Computed values

Q: What does r2SCAN with HSE06 band edges give for interstitial sulfur (S_i) in sulvanite (Cu3VS4)?
A: The transition level above valence band (+1/0) is 0.35 eV, the transition level below conduction band (+1/0) is 1.69 eV, the transition level above valence band (0/-1) is 1.64 eV and the transition level below conduction band (0/-1) is 0.40 eV.

Q: What does r2SCAN with HSE06 band edges give for N on O's site in ZrSiO4 (space group I41/amd)?
A: The transition level above valence band (0/-1) is 2.52 eV and the transition level below conduction band (0/-1) is 3.93 eV.

Q: What does r2SCAN with HSE06 band edges give for a nitrogen-on-oxygen substitution (N_O) in trigonal ScTiSbO6 (space group #163) (remark: further charges may be stable)?
A: The transition level above valence band (+2/0) is 1.75 eV, the transition level below conduction band (+2/0) is 2.69 eV, the transition level above valence band (0/-1) is 2.26 eV and the transition level below conduction band (0/-1) is 2.17 eV.

Q: What does r2SCAN with HSE06 band edges give for interstitial H in Ca2LaNbO6 (space group R3)?
A: The transition level above valence band (+1/-1) is 3.85 eV and the transition level below conduction band (+1/-1) is 1.47 eV.

Task: estimate the r2SCAN with HSE06 band edges result for interstitial bismuth (Bi_i) in Aurivillius-phase Bi2W2O9 (space group #60).
Answer: transition level above valence band (+3/+1) 2.41 eV

Task: estimate the hybrid DFT (HSE06) result for a gallium-on-tin substitution (Ga_Sn) in romarchite (tin monoxide).
Answer: transition level above valence band (+1/0) 0.16 eV, transition level below conduction band (+1/0) 0.45 eV, transition level above valence band (0/-1) 0.23 eV and transition level below conduction band (0/-1) 0.39 eV

Q: What does r2SCAN+rVV10 with HSE06 band edges give for an aluminum-on-zinc substitution (Al_Zn) in monoclinic ordered Cd0.5Zn0.5Te (space group #8) (2a site at (0.75, 0, 0.25))?
A: The transition level above valence band (+1/0) is 1.82 eV and the transition level below conduction band (+1/0) is 0.01 eV.

Task: estimate the r2SCAN with HSE06 band edges result for a nitrogen-on-oxygen substitution (N_O) in cuprite cuprous oxide.
Answer: transition level above valence band (0/-1) 0.25 eV and transition level below conduction band (0/-1) 1.78 eV

Task: estimate the r2SCAN with HSE06 band edges result for a fluorine-on-sulfur substitution (F_S) in tetragonal ordered Mg0.8Cd0.2S (space group #119) (4f position, fractional coordinates 0, 0.5, 0.05).
Answer: transition level above valence band (+1/-1) 2.53 eV and transition level below conduction band (+1/-1) 1.21 eV

Q: What does r2SCAN with HSE06 band edges give for F on As's site in zinc-blende GaAs (space group F-43m)?
A: The transition level above valence band (+2/0) is 0.43 eV, the transition level below conduction band (+2/0) is 0.92 eV, the transition level above valence band (0/-2) is 1.27 eV and the transition level below conduction band (0/-2) is 0.08 eV.

Q: What does DFT (r2SCAN) give for the silicon–tantalum complex (Si_Hf–Ta_Hf) in monoclinic hafnium oxide?
A: The transition level above valence band (+2/+1) is -0.16 eV, the transition level above valence band (+1/0) is 3.85 eV and the transition level above valence band (0/-1) is 4.09 eV.

Task: estimate the DD-RSH-CAM result for As on Se's site in Sc2Se3 (space group C2/m) (site 8j at 0.25 0.34 0.76).
Answer: transition level above valence band (+3/+2) 0.20 eV, transition level below conduction band (+3/+2) 1.45 eV, transition level above valence band (+2/+1) 0.25 eV, transition level below conduction band (+2/+1) 1.39 eV, transition level above valence band (+1/0) 0.26 eV and transition level below conduction band (+1/0) 1.39 eV

Q: What does r2SCAN with HSE06 band edges give for a magnesium-on-yttrium substitution (Mg_Y) in orthorhombic Y3AlO6 (space group #36) (site multiplicity 8, Wyckoff letter b, coordinates 0.19, 0.39, 0.04)?
A: The transition level above valence band (0/-1) is 1.44 eV and the transition level below conduction band (0/-1) is 4.63 eV.

Task: estimate the r2SCAN with HSE06 band edges result for a vacant zinc site (Va_Zn) in spinel zinc gallate.
Answer: transition level above valence band (-1/-2) 1.95 eV and transition level below conduction band (-1/-2) 2.45 eV

Task: estimate the hybrid DFT (HSE06) result for Al on Ge's site in yavapaiite-type BaGe(PO4)2 (space group C2/m) (remark: further charges may be stable).
Answer: transition level above valence band (0/-1) 0.63 eV and transition level below conduction band (0/-1) 5.90 eV

Q: What does hybrid DFT (HSE06) give for a vacant aluminum site (Va_Al) in monoclinic Ag2Al2SeS3 (space group #5) (remark: further charges may be stable)?
A: The transition level above valence band (+3/+2) is 0.08 eV, the transition level below conduction band (+3/+2) is 2.83 eV, the transition level above valence band (+2/+1) is 0.13 eV, the transition level below conduction band (+2/+1) is 2.79 eV, the transition level above valence band (+1/0) is 1.13 eV and the transition level below conduction band (+1/0) is 1.78 eV.